TiNb<sub>2</sub>Pd<sub>8</sub> (space group No. 12) | r2SCAN | unscreened plasma energy of the conduction electrons 2.75 eV | lowest principal unscreened plasma frequency 2.33 eV | lowest volume plasmon energy E<sub>p</sub> 9.68 eV | fraction of incident sunlight absorbed by an opaque specimen 41 % | visible transmittance T<sub>vis</sub> at a film thickness of 10 nm 15 % | width of the photon-energy range with hyperbolic dispersion 0.00 eV
lammerite (copper(II) arsenate) (space group No. 14) | r2SCAN+U | maximum local moment m<sub>max</sub> 0.74 μB | net magnetization 0.00 T | energetic preference for ferromagnetism over the lowest-lying alternative ordering -10 meV per magnetic atom
(1 0 0) NaBr·2H<sub>2</sub>O surface (space group No. 14), outermost layer 2 H, subsurface Br, from the bulk band edges | HSE06 | surface electron affinity (EA) 1.33 eV
FeBe<sub>4</sub>Ge (space group No. 216) | r2SCAN | density 5.23 g/cm³ | energy above the convex hull of competing phases 138 meV atom⁻¹ | crystal binding energy relative to isolated atoms 3.94 eV per atom | total density of states (TDOS) at E<sub>F</sub> 0.04 per eV per atom